Calculated properties

Q: What does r2SCAN+rVV10 give for AuMo6Te6 (space group C2)?
A: The volume is 25.1 Å³/atom.

Q: What does r2SCAN meta-GGA give for Ag₂CaF₈ (space group P4/mcc) (remark: without LO-TO splitting)?
A: The top optical phonon is 635 cm-1.

Task: estimate the r2SCAN meta-GGA result for Sn₈RhLa₂ (space group P4/mmm).
Answer: unscreened plasma energy of free electrons 3.67 eV, least unscreened plasma energy over polarisations 2.90 eV, lowest plasmon 13.87 eV, plasmonic quality −ε1/ε2 at 633 nm 0.46, sunlight absorbed by an opaque piece 30 % and daylight through a 10 nm film 17 %

Task: estimate the r2SCAN meta-GGA result for SnTiHf₂O₈ (space group P2).
Answer: energy of formation -3.17 eV/atom

Task: estimate the r2SCAN with HSE06 band edges result for an interstitial hydrogen atom (Hᵢ) in ordered CuGa₀.₅Al₀.₅Se₂ (space group I4̄2m) (in the growth that favours it most).
Answer: formation energy with Fermi level in mid gap 1.92 eV

Q: What does r2SCAN meta-GGA give for CuPtPd₆ (space group P4/mmm)?
A: The states at the Fermi level per eV per atom of its element (Pd 4d) is 1.21, the states at the Fermi level per eV per atom of its element (Pt 5d) is 1.63 and the states at the Fermi level per eV per atom of its element (Cu 3d) is 0.29.

Q: What does GGA-PBEsol give for ordered Al₀.₅In₀.₅GaS₂Se (space group P1)?
A: The volume is 23.3 Å³/atom.

Q: What does r2SCAN+rVV10 give for amorphous As49Ge19S32 (remark: a learned potential made the glass)?
A: The electronic dielectric constant is 9.70 and the static dielectric constant is 13.1.

Q: What does GGA-PBEsol give for NbSe2 (space group P63/mmc) (wavelength: 633, thickness: 10)?
A: The yellowness b* is -6, the chroma C* is 6, the share of sunlight that a flat surface absorbs is 64 %, the transmittance of daylight through a film 10 nm thick is 40 %, the width of the hyperbolic range of photon energy is 0.00 eV and the contrast of the reflectance between polarisations at 633 nm is 2 points.

Q: What does HSE06+D3 give for SnCu₂Br₆ (space group R3̄) (at 2 GPa) (remark: without LO-TO splitting)?
A: The top optical phonon is 219 cm-1.

Q: What does r2SCAN meta-GGA give for Sn₃Cu₃Pd₄Ni₂ (space group P3m1) (at 4 GPa)?
A: The density of states within about 0.4 eV of the Fermi level is 0.444 states/eV per atom.

Task: estimate the r2SCAN+rVV10 result for ThGaCsS₄ (space group P2₁/m).
Answer: electron mass (along b) 0.80 m_e, electron mass (along a) 0.99 m_e and electron mass (normal to the ab plane) 24 m_e

Task: estimate the r2SCAN meta-GGA result for Cu₂La₃Si₄ (space group C2/m).
Answer: plasma frequency 2.72 eV, rms Fermi velocity 3.46 ×10⁵ m/s, resistivity times mean free path 25.7 ×10⁻¹⁶ Ω m², lowest plasma frequency 1.70 eV, highest plasma frequency 3.16 eV and resistivity times mean free path along best axis 20.4 ×10⁻¹⁶ Ω m²

Task: estimate the r2SCAN meta-GGA result for ScNiAl5 (space group P4/mmm).
Answer: field gradient Vzz (Sc) -0.29 ×10²¹ V/m², field gradient's asymmetry (Sc) 0.00, quadrupole coupling size (Sc) 1.53 MHz, highest NQR line (Sc) 0.327 MHz, field gradient Vzz (Ni) 0.34 ×10²¹ V/m² and field gradient's asymmetry (Ni) 0.00

Q: What does r2SCAN meta-GGA give for In₄AuY₅ (space group P4/mmm)?
A: The states at the Fermi level per eV per atom of its element (Y 4d) is 0.82, the states at the Fermi level per eV per atom of its element (Au 5d) is 0.13, the states at the Fermi level per eV per atom of its element (In 5s) is 0.041 and the states at the Fermi level per eV per atom of its element (In 5p) is 0.28.

Q: What does r2SCAN meta-GGA give for PdY₄PSe₂ (space group P2/m)?
A: The resistivity times mean free path along worst axis is 43.3 ×10⁻¹⁶ Ω m².

Task: estimate the r2SCAN+rVV10 result for a self-trapped hole in C14H8Cu2N6O (space group C2/c) (remark: no self-trapped carrier was found).
Answer: trapping energy 0.00 eV

Q: What does HSE06 hybrid DFT give for AcFeN3 (space group C2/m)?
A: The calculated band gap is 2.00 eV.

Task: estimate the r2SCAN meta-GGA result for AlMoHf₂ (space group P4/mmm).
Answer: wavelength (dip in reflectance) 630 nm and reflectance (dip in reflectance) 46 %

Q: What does HSE06 hybrid DFT give for a substitutional cobalt impurity at the zirconium site (Co_{Zr}) in Zr₃Y₄O₁₂ (space group P1̄) (site 1a at 0 0 0) (remark: further charges may be stable)?
A: The transition level above valence band (-1/-2) is 2.71 eV and the transition level below conduction band (-1/-2) is 3.12 eV.

Q: What does PBE0 give for a complex of a substitutional tantalum impurity at the hafnium site and a substitutional strontium impurity at the hafnium site (Ta_{Hf}–Sr_{Hf}) in ferroelectric orthorhombic hafnium dioxide (remark: the host may rearrange around Sr_Hf–Ta_Hf(+1))?
A: The binding energy (positive if they attract) (Sr_Hf(0) + Ta_Hf(+1) → Sr_Hf–Ta_Hf(+1)) is 0.27 eV.

Task: estimate the r2SCAN+U result for CuAg₃Li₃F₈ (space group C2/m).
Answer: calculated least direct gap 2.19 eV

Task: estimate the PET-OMat-S (machine-learned potential) result for MnCu₄Se₄ (space group I4̄2m) (at 4 GPa) (remark: without LO-TO splitting).
Answer: top optical phonon 254 cm-1

Task: estimate the r2SCAN+rVV10 result for P6₃/mmc Tl(0001)/Fd3̄m Ti₂C(111).
Answer: work of separation 2.49 J/m², shortest distance across 2.78 Å and contact potential -1.04 eV